Calculated properties

## strontium disulfate [P-1]
r2SCAN meta-GGA results
electron density of states mass: 0.64 m_e
effective density of conduction states at 300 K: 1.3e+19 per cm³
distance to the next conduction band: 1.01 eV
hole mass: 27 m_e
hole density of states mass: 19 m_e
effective density of valence states at 300 K: 2.1e+21 per cm³

## ReH<sub>7</sub>C<sub>2</sub>O<sub>5</sub> [P-1]
r2SCAN+rVV10 results
field gradient Vzz (Re): 23.8 ×10²¹ V/m²
field gradient's asymmetry (Re): 0.89
quadrupole coupling size (Re): 1116 MHz
highest NQR line (Re): 300 MHz

## Sc4NBrCl4 [C2/m]
r2SCAN meta-GGA results
permittivity at 633 nm (ε1): 5.3
permittivity at 633 nm (ε2): 7.7

## TiWN<sub>2</sub> [P4/mmm]
r2SCAN meta-GGA results
spin polarisation of the current, negative for the minority spin: 0.00 %
lowest plasma frequency of any direction: 8.26 eV
highest plasma frequency of any direction: 8.81 eV
resistivity times mean free path: 5.0 10⁻¹⁶ Ω m²
resistivity times mean free path, along the best axis: 4.8 10⁻¹⁶ Ω m²
resistivity times mean free path, along the worst axis: 5.4 10⁻¹⁶ Ω m²

## SrMg<sub>2</sub>As<sub>2</sub> [P-3m1]
r2SCAN+rVV10 results
distance to the next valence band: 0.00 eV

## BCBF [Cm]
r2SCAN meta-GGA results
remark: signs depend on the cell's orientation
electrons' part of the Pockels coefficient (r23): 0.46 pm/V
electrons' part of the Pockels coefficient (r13): -0.47 pm/V
electrons' part of the Pockels coefficient (r51): -0.49 pm/V
electrons' part of the Pockels coefficient (r33): -0.02 pm/V
electrons' part of the Pockels coefficient (r31): 0.07 pm/V
electrons' part of the Pockels coefficient (r62): 0.07 pm/V

## Fe<sub>6</sub>PtNi [P4/mmm], P4/mmm site ordering, fraction of unlike pairs = 33%
PBEsol+SOC results
density of states within about 0.4 eV of the Fermi level: 1.045 states/eV per atom
largest spin moment on one atom: 2.659 μB
largest orbital moment on one atom, in size: 0.095 μB

## Ca2HfO4 [Pbam]
r2SCAN meta-GGA results
band edge's slope at 300 K (conduction edge at a fixed lattice): -0.29 meV/K
band edge's zero point shift (conduction edge at a fixed lattice): -210 meV
band edge's shift at 300 K (conduction edge at a fixed lattice): -251 meV

## PtNi2 [Cmcm]
DFT-LDA results
remark: doubtful: it includes the strain energy of another functional's geometry
formation energy: -0.04 eV per atom

## In0.8125Ga0.1875As/Al0.625Ga0.375As0.25Sb0.75 on InP(001)
HSE06 with spin–orbit coupling results
electron barrier from the first layer into the second: 1.09 eV
hole barrier from the first layer into the second: -0.309 eV
calculated first layer's gap: 0.421 eV
calculated second layer's gap: 1.20 eV

## Co2AlO4 [Imma], (110) surface
r2SCAN meta-GGA results
remark: may be polar
surface energy: 1.73 J/m²

## WRh<sub>7</sub> [Fm-3m]
r2SCAN meta-GGA results
volume: 13.9 Å³ per atom